According to r2SCAN+rVV10, DyPaS₄ (space group P2/m) has a mh* at 8° from [101̄] of 0.58 m_e, a hole eff. mass (b direction) of 1.3 m_e and a mh* at 15° from [101] of 2.6 m_e.
According to r2SCAN meta-GGA, Zr₄InC₂Te (space group P6̄m2) has a B0 of 131 GPa.
At the PET-OMAD-S (machine-learned potential) level, La₂PdIrGa₄ (space group Amm2) (remark: doubtful: it relaxed to a cell whose proportions differ from the given one's by over 8%; without LO-TO splitting) shows a top zone-centre optical mode of 196 1/cm.
According to r2SCAN+rVV10, Y₈Ge₃BiTe₄ (space group R3̄m) has a shear modulus G of 43.3 GPa, a Young's modulus E of 107 GPa, a Poisson ratio of 0.23, a theoretical density of 6.08 g/cm³, a bulk modulus B of 65.7 GPa and an A^U of 0.67.